We ran DFT-r2SCAN on Cr3Pt4Ga (space group Cmmm) and found that its volume of the unit cell is 232.0 Å³, its number of formula units Z is 2 and its volume per atom is 14.50 Å³.
We ran DFT-PBEsol on hexagonal Ag-Cu-Al compound Ag4CuAl5 (space group #187) and found that its volume of the conventional unit cell (10 atoms) is 156.3 Å³.
When tetragonal GdFe2Sb2 (gadolinium iron antimonide) (space group #139) is calculated with DFT-PBE, the unit-cell volume is 211.2 Å³ and the number of atoms in the cell is 10.
We ran DFT-r2SCAN on rhombohedral zinc metagermanate (space group #148) and found that its cell volume V (hexagonal axes, Z = 12) is 603.3 Å³.
We ran r²SCAN+rVV10 on NaZrHO2 (space group P4mm) and found that its cell volume V is 66.85 Å³, its number of formula units Z is 1 and its volume per atom is 13.37 Å³.
When rutile molybdenum(IV) oxide is calculated with DFT-PBE (remark: doubtful: the cells may be in different spin or electronic states, so their differences needn't come from the stated change), the unit cell volume is 69.74 Å³ and the number of formula units Z is 2.
When monoclinic Ga-Al-Bi compound Ga3Al2Bi5 (space group #5) is calculated with DFT-HSE06, the cell volume is 641.7 Å³ and the number of formula units Z is 2.
When monoclinic TaSi3C4 (space group #8) is calculated with PET-OMAD-S (machine-learned potential), the unit cell volume (16 atoms) is 170.0 Å³.
We ran DFT-PBE on orthorhombic Ir-Ga compound IrGa3 (space group #62) and found that its conventional cell volume (Z = 4) is 267.4 Å³ and its volume per atom is 16.71 Å³.
We ran DFT-PBEsol on tetragonal BeZnTe2 (beryllium zinc telluride) (space group #115) and found that its volume of the conventional unit cell (4 atoms) is 99.45 Å³.
When tetragonal Pt-Sn compound Pt5Sn2 (space group #123) is calculated with DFT-r2SCAN, the volume of the unit cell (7 atoms) is 122.9 Å³.
When NO2 (space group P-1) is calculated with HSE06+D3, the unit cell volume is 81.01 Å³ and the number of formula units Z is 2.
We ran rVV10 on TaNb3S8 (space group R3m) and found that its cell volume (hexagonal axes) is 721.7 Å³ and its number of atoms in the cell is 36.
We ran DFT-r2SCAN on orthorhombic SrCuGe (strontium copper germanide) (space group #62) and found that its unit-cell volume is 285.5 Å³, its number of formula units Z is 4 and its volume per atom is 23.79 Å³.
When Mg2ZnO3 (space group P21/m) is calculated with DFT (LDA), the cell volume (12 atoms) is 130.2 Å³.
When tetragonal Sr2NbRuO6 (strontium niobium ruthenium oxide) (space group #87) is calculated with SevenNet-l3i5 (machine-learned potential), the unit cell volume is 261.4 Å³, the number of atoms in the cell is 20 and the volume per atom is 13.07 Å³.
We ran DFT-r2SCAN on monoclinic In3GaP2Sb2 (space group #12) and found that its unit cell volume (16 atoms) is 374.0 Å³.
We ran DFT-HSE06 on K2MgC2O6 (space group R-3m) and found that its unit cell volume (hexagonal axes, 33 atoms) is 404.6 Å³.
When cubic Ti-Ta-Ru-Cu compound TiTaRuCu (space group #216) is calculated with MACE-MPA-0 (machine-learned potential), the conventional cell volume is 242.5 Å³ and the number of atoms in the cell is 16.
We ran DFT-HSE06 on tetragonal plumbic oxide (space group #141) and found that its cell volume V is 188.5 Å³ and its number of atoms in the cell is 12.
When hexagonal bismuth tellurium chloride (space group #186) is calculated with DFT-HSE06, the unit cell volume is 216.5 Å³ and the number of formula units Z is 2.
When cubic Fe-Co compound Fe7Co (space group #229) is calculated with LAK (remark: doubtful), the unit-cell volume is 199.0 Å³, the number of formula units Z is 2 and the volume per atom is 12.44 Å³.
We ran DFT-r2SCAN on B2 YZn (space group #221) and found that its conventional cell volume is 45.36 Å³, its number of formula units Z is 1 and its volume per atom is 22.68 Å³.
We ran DFT-r2SCAN on orthorhombic CaTa2O4 (calcium tantalum oxide) (space group #58) and found that its unit cell volume (Z = 2) is 174.6 Å³ and its volume per atom is 12.47 Å³.